DFT results

Task: estimate the r²SCAN+rVV10 result for Al3Cu2Ca in P6/mmm, hexagonal.
Answer: total spin moment 0.00 μB per formula unit

Q: What does r²SCAN+rVV10 give for PbZnOF2 in Cmcm?
A: The magnetic moment is 0.00 μB per formula unit.

Task: estimate the r²SCAN+rVV10 result for NiZnF6 in P2_1/c, monoclinic.
Answer: total spin moment 0.00 μB/formula unit

Task: estimate the r2SCAN meta-GGA result for RbPdF3 in Pm-3m.
Answer: net magnetic moment 0.00 μB per formula unit